Task: estimate the DFT-PBEsol result for TeY in P-6m2, #187.
Answer: K_0 66 GPa
In the lab, TeY (phase not stated) shows a bulk modulus of 67 GPa.

Q: What does DFT-r2SCAN give for Nb2Ni7Ga5 in P-3m1?
A: The K_0 is 188 GPa.

Task: estimate the DFT-r2SCAN result for CTi2Tl2 in P6_3/mmc, #194.
Answer: K_0 104 GPa

Q: What does DFT-PBEsol give for rock-salt SrO in Fm-3m?
A: The K_0 is 94 GPa.
In the lab, it shows a bulk modulus of 91 GPa (NaCl type, mean cation polyhedral modulus, equals crystal's by symmetry).

Q: What does EAM (force field) give for AgCu2Ni in I4/mmm, #139?
A: The K_0 is 113 GPa.

Task: estimate the DFT-PBEsol result for NbWMoNi in F-43m.
Answer: K_0 247 GPa

Q: What does DFT-r2SCAN give for AlCuTi in Amm2, #38 (without spin polarization)?
A: The K_0 is 137 GPa.

Q: What does DFT-r2SCAN give for Ge3W5 in I4/mcm, #140?
A: The K_0 is 256 GPa.

Q: What does DFT-r2SCAN give for Li8SiSn in P4/m, #83?
A: The K_0 is 27 GPa.

Q: What does DFT-PBEsol give for AlSb in F-43m, #216 (+3% [110] uniaxial strain)?
A: The K_0 is 51 GPa.
As measured, unstrained AlSb (F-43m) has a bulk modulus of 59.4 GPa (300 K).

Task: estimate the DFT-r2SCAN result for MoO8W3 in P1, #1 (without spin polarization).
Answer: K_0 266 GPa

Task: estimate the DFT-PBEsol result for K2S in Fm-3m, #225 (8 GPa).
Answer: K_0 52 GPa